- orthorhombic La₂GaSn (Amm2, #38): GGA-PBEsol calculated band gap 0.00 eV
- tetragonal Ni₅Co₂Sn (I4/mmm, #139): MACE-MPA-0 (machine-learned potential) volume 12.0 Å³ per atom
- orthorhombic CePuI₄ (Imma, #74): r2SCAN+U resistivity times mean free path along worst axis 145 ×10⁻¹⁶ Ω m², spin polarisation of current 100 %
- amorphous Ti0.9Ta0.1O2.05 on monolayer MoSe2: dielectric-dependent PBE0 (remark: a learned potential made the glass; this method failed its lab check) calculated insulator gap 4.654 eV
- monoclinic Mg₃Pd₆Ag₂Au (C2/m, #12), +1.6% biaxial strain in the (001) plane: EAM (force field) (remark: doubtful: it relaxed to a cell whose proportions differ from the given one's by over 8%) lowest optical phonon at the zone centre (negative if imaginary) 53.05 cm⁻¹
- tetragonal B₄NPAs₂ (P-4m2, #115): LDA calculated band gap 0.53 eV
- hexagonal Mn₂Fe (P-62m, #189): r²SCAN mean Bader charge (Mn) 0.18 e, mean Bader charge (Fe) -0.35 e
- rhombohedral ordered Hg₀.₄Zn₀.₆S₀.₂Te₀.₈ (R3m, #160): LDA volume 28.6 Å³ per atom
- orthorhombic ordered GeSe₀.₅S₀.₅ (Pmc2₁, #26): r2SCAN+rVV10 mean electron effective mass 0.34 electron masses
- rhombohedral KGdTe₂ (R-3m, #166): GGA-PBEsol net magnetic moment 1.75 μB per atom
- monoclinic K₂BiPuSe₄ (P2/m, #10): r2SCAN+rVV10 energy above hull 0.0 meV/atom, cohesive energy 3.75 eV/atom, density 5.86 g/cm³, formation energy with spin-orbit coupling -1.333 eV/atom
- Rh3Sn2Sb2 (P21/c), 121Sb Mössbauer spectrum: r²SCAN isomer shift against InSb (Sb) -0.05 mm/s, quadrupole coupling (Sb) -12.29 mm/s, field gradient Vzz (Sb) 28.0 ×10²¹ V/m², field gradient's asymmetry (Sb) 0.30
- Ta₂₄.₉Al₅.₁O₇₀ glass: r2SCAN+rVV10 (remark: a learned potential made the glass; this method failed its lab check; its conductivities tend to be low) Allen-Feldman thermal conductivity (600 K) 0.792 W/(m K)
- rhombohedral La₄Mg₃Sn (R-3m, #166): r²SCAN colour CIELAB (L*) 79, colour CIELAB (a*) 0.00, colour CIELAB (b*) -1, colour CIELAB (C*) 1
- Ba4In6O13 (Iba2), holes: HSE06 + SOC highest power factor over relaxation time (300 K) 5.6 ×10¹⁰ W/(m K² s), highest power factor over relaxation time (600 K) 11 ×10¹⁰ W/(m K² s), highest power factor over relaxation time (900 K) 16 ×10¹⁰ W/(m K² s)
- tetragonal Ti₂NbAu (P4/mmm, #123): LDA density of states within about 0.2 eV of the Fermi level 1.120 states/eV per atom, mean Fermi velocity 3.113 10⁵ m/s